## AlV₄MgC₂ (P6̄m2)
r2SCAN meta-GGA results
average atomic basin volume of magnesium from Bader analysis: 7.0 Å3
average atomic basin volume of vanadium from Bader analysis: 13.3 Å3
average atomic basin volume of aluminum from Bader analysis: 17.2 Å3
average atomic basin volume of carbon from Bader analysis: 10.8 Å3

## SnGa₂Au₅La (P4/mmm)
r2SCAN meta-GGA results
average atomic basin volume of lanthanum from Bader analysis: 22.1 Å3
average atomic basin volume of gold from Bader analysis: 21.8 Å3
average atomic basin volume of gallium from Bader analysis: 15.6 Å3
average atomic basin volume of tin from Bader analysis: 18.9 Å3

## Au₂Y₂Si₃ (Cmcm)
r2SCAN meta-GGA results
average atomic basin volume of yttrium from Bader analysis: 15.5 Å3
average atomic basin volume of gold from Bader analysis: 22.5 Å3
average atomic basin volume of silicon from Bader analysis: 19.1 Å3

## Rh₂LaAsP (P4/nmm)
r2SCAN meta-GGA results
average atomic basin volume of lanthanum from Bader analysis: 20.0 Å3
average atomic basin volume of rhodium from Bader analysis: 17.6 Å3
average atomic basin volume of arsenic from Bader analysis: 16.8 Å3
average atomic basin volume of phosphorus from Bader analysis: 16.7 Å3

## MoTbB₄ (Pbam)
r2SCAN meta-GGA results
average atomic basin volume of terbium from Bader analysis: 14.2 Å3
average atomic basin volume of molybdenum from Bader analysis: 13.2 Å3
average atomic basin volume of boron from Bader analysis: 9.1 Å3

## ordered Hg₀.₅Cd₀.₅Te (P3m1)
r2SCAN+rVV10 results
average atomic basin volume of mercury from Bader analysis: 29.7 Å3
average atomic basin volume of cadmium from Bader analysis: 24.6 Å3
average atomic basin volume of tellurium from Bader analysis: 42.1 Å3

## GdRb₃Br₆ (C2)
r2SCAN+rVV10 results
average atomic basin volume of rubidium from Bader analysis: 29.2 Å3
average atomic basin volume of gadolinium from Bader analysis: 17.1 Å3
average atomic basin volume of bromine from Bader analysis: 43.9 Å3

## LaRhPtGe2 (P4/nmm)
r2SCAN meta-GGA results
average atomic basin volume of lanthanum from Bader analysis: 20.8 Å3
average atomic basin volume of rhodium from Bader analysis: 19.6 Å3
average atomic basin volume of platinum from Bader analysis: 23.2 Å3
average atomic basin volume of germanium from Bader analysis: 15.7 Å3

## PtNi₂Zr₅ (I4/mcm)
r2SCAN meta-GGA results
average atomic basin volume of zirconium from Bader analysis: 16.3 Å3
average atomic basin volume of nickel from Bader analysis: 19.4 Å3
average atomic basin volume of platinum from Bader analysis: 29.8 Å3

## InRb₂Br₅ (I4mm)
r2SCAN+rVV10 results
average atomic basin volume of rubidium from Bader analysis: 30.6 Å3
average atomic basin volume of indium from Bader analysis: 17.0 Å3
average atomic basin volume of bromine from Bader analysis: 40.6 Å3

## Al₁₂Au₇Ca₂ (P3̄)
r2SCAN meta-GGA results
average atomic basin volume of calcium from Bader analysis: 13.9 Å3
average atomic basin volume of gold from Bader analysis: 36.0 Å3
average atomic basin volume of aluminum from Bader analysis: 8.9 Å3

## Zn₃RuSr (C2/m)
r2SCAN meta-GGA results
average atomic basin volume of strontium from Bader analysis: 19.4 Å3
average atomic basin volume of ruthenium from Bader analysis: 22.5 Å3
average atomic basin volume of zinc from Bader analysis: 18.5 Å3

## C13H9CdNO4 (C2/c)
r2SCAN+rVV10 results
average atomic basin volume of nitrogen from Bader analysis: 12.5 Å3
average atomic basin volume of hydrogen from Bader analysis: 6.4 Å3
average atomic basin volume of cadmium from Bader analysis: 14.9 Å3
average atomic basin volume of carbon from Bader analysis: 10.1 Å3
average atomic basin volume of oxygen from Bader analysis: 16.1 Å3

## AgMgY (Pnma)
r2SCAN meta-GGA results
average atomic basin volume of yttrium from Bader analysis: 19.0 Å3
average atomic basin volume of magnesium from Bader analysis: 8.8 Å3
average atomic basin volume of silver from Bader analysis: 42.3 Å3

## MnAgCl₄ (C2/c)
r2SCAN+U+rVV10 results
average atomic basin volume of silver from Bader analysis: 19.3 Å3
average atomic basin volume of manganese from Bader analysis: 9.9 Å3
average atomic basin volume of chlorine from Bader analysis: 26.9 Å3

## TlNaAs₂O₆ (C2/c)
r2SCAN meta-GGA results
average atomic basin volume of sodium from Bader analysis: 9.8 Å3
average atomic basin volume of thallium from Bader analysis: 25.8 Å3
average atomic basin volume of arsenic from Bader analysis: 8.6 Å3
average atomic basin volume of oxygen from Bader analysis: 17.6 Å3

## Ir₂Ti₂La (I4/mmm)
r2SCAN meta-GGA results
average atomic basin volume of lanthanum from Bader analysis: 21.8 Å3
average atomic basin volume of titanium from Bader analysis: 10.8 Å3
average atomic basin volume of iridium from Bader analysis: 28.4 Å3

## C₁₁H₁₄ClNOS (P2₁)
r2SCAN+rVV10 results
average atomic basin volume of carbon from Bader analysis: 10.0 Å3
average atomic basin volume of hydrogen from Bader analysis: 6.7 Å3
average atomic basin volume of oxygen from Bader analysis: 18.6 Å3
average atomic basin volume of nitrogen from Bader analysis: 15.2 Å3
average atomic basin volume of sulfur from Bader analysis: 14.6 Å3
average atomic basin volume of chlorine from Bader analysis: 30.6 Å3

## SnAu₃Mg₂Sr₃ (Amm2)
r2SCAN meta-GGA results
average atomic basin volume of strontium from Bader analysis: 19.9 Å3
average atomic basin volume of magnesium from Bader analysis: 10.0 Å3
average atomic basin volume of gold from Bader analysis: 41.1 Å3
average atomic basin volume of tin from Bader analysis: 34.4 Å3

## Bi2O3 (Pbcn)
r2SCAN+rVV10 results
average atomic basin volume of bismuth from Bader analysis: 21.1 Å3
average atomic basin volume of oxygen from Bader analysis: 14.3 Å3

## AlAu₂Mg₃Ca₂ (Cm)
r2SCAN meta-GGA results
average atomic basin volume of calcium from Bader analysis: 15.5 Å3
average atomic basin volume of magnesium from Bader analysis: 12.7 Å3
average atomic basin volume of gold from Bader analysis: 45.6 Å3
average atomic basin volume of aluminum from Bader analysis: 22.8 Å3

## AuAgBr₄ (C2/c)
r2SCAN+rVV10 results
average atomic basin volume of silver from Bader analysis: 20.5 Å3
average atomic basin volume of gold from Bader analysis: 20.8 Å3
average atomic basin volume of bromine from Bader analysis: 31.2 Å3

## Suzuki-phase MnNa₆Br₈
r2SCAN+U+rVV10 results
average atomic basin volume of sodium from Bader analysis: 9.4 Å3
average atomic basin volume of manganese from Bader analysis: 12.5 Å3
average atomic basin volume of bromine from Bader analysis: 40.9 Å3

## Y4AsP3 (Cmmm)
r2SCAN meta-GGA results
average atomic basin volume of yttrium from Bader analysis: 15.2 Å3
average atomic basin volume of arsenic from Bader analysis: 32.6 Å3
average atomic basin volume of phosphorus from Bader analysis: 31.3 Å3